First-principles data

* W, (001) in-plane biaxial strain of -3%, no out-of-plane cell relaxation: spline MEAM (force field) elastic strain energy 71.13 meV per atom, avg. in-plane stress (+ = tension) -25.06 GPa
* ZrTi$_{2}$CrC$_{4}$ (zirconium titanium chromium carbide) (space group #12), +1% isotropic strain within the (001) plane: PET-OMat-S (machine-learned potential) elastic strain energy 3.004 meV per atom, avg. in-plane stress (+ = tension) 4.526 GPa
* wurtzite ZnS (space group #186), uniaxially strained by +2.4% along [0001], zero transverse strain: DFT (LDA) elastic strain energy 5.069 meV per atom, uniaxial stress (tension positive) 3.567 GPa
* MgHgSe$_{2}$ (magnesium mercury selenide) (space group #160), -2% isotropic strain within the (10-10) plane: DFT-PBEsol elastic strain energy 4.513 meV per atom, avg. in-plane stress (+ = tension) -1.203 GPa
* CaC$_{2}$-I (space group #139), +1% uniaxial deformation along [110]: DFT-PBEsol elastic strain energy 0.451 meV per atom, uniaxial stress (tension positive) 1.022 GPa
* rutile GeO$_{2}$, (110) in-plane biaxial strain of +2.25%, no out-of-plane cell relaxation: MACE-MPA-0 (machine-learned potential) elastic strain energy 17.40 meV per atom, avg. in-plane stress (+ = tension) 12.09 GPa
* rock-salt NbC (space group #225), +1.2% uniaxial deformation along [110]: PET-OMAD-S (machine-learned potential) elastic strain energy 1.392 meV per atom, uniaxial stress (tension positive) 3.479 GPa
* GeSnSe$_{4}$, sheet, ε$_{biax}$ = +1.6% in plane: DFT-PBE elastic strain energy 5.032 meV per atom, average in-plane stress σ$_{2D}$ (+ tensile, − compressive) 1.218 N/m
* Zn$_{2}$SeTe (space group #115), -2.4% isotropic strain within the (001) plane: Stillinger-Weber (force field) elastic strain energy 11.21 meV per atom, avg. in-plane stress (+ = tension) -3.030 GPa
* zinc-blende AlP (space group F-43m), +0.5% biaxial strain in the (001) plane: GFN1-xTB (tight binding) elastic strain energy 0.350 meV per atom, avg. in-plane stress (+ = tension) 0.494 GPa
* zinc-blende CdSe (space group #216), +1.6% isotropic strain within the (001) plane: vdW-DF-cx elastic strain energy 1.498 meV per atom, avg. in-plane stress (+ = tension) 0.570 GPa
* rock-salt LiI, +1.5% isotropic strain within the (001) plane: DFT-PBEsol elastic strain energy 1.482 meV per atom, avg. in-plane stress (+ = tension) 0.647 GPa
* rock-salt TiN (space group Fm-3m), +2% uniaxial strain along [111]: GFN1-xTB (tight binding) elastic strain energy 3.280 meV per atom, uniaxial stress (tension positive) 5.233 GPa
* antifluorite Na$_{2}$Te, -1.6% uniaxial deformation along [110]: rev-vdW-DF2 elastic strain energy 0.997 meV per atom, uniaxial stress (tension positive) -0.488 GPa
* ZnTe (space group P6422), +2.25% biaxial strain in the (0001) plane, other dimensions held: DFT (LDA) elastic strain energy 9.754 meV per atom, avg. in-plane stress (+ = tension) 2.674 GPa
* langasite-type Ba$_{3}$Ga$_{3}$Si$_{2}$NbO$_{14}$, +5.4% shear deformation between [1-100] and [0001]: PET-OMat-S (machine-learned potential) elastic strain energy 6.678 meV per atom, σ$_{shear}$ 2.636 GPa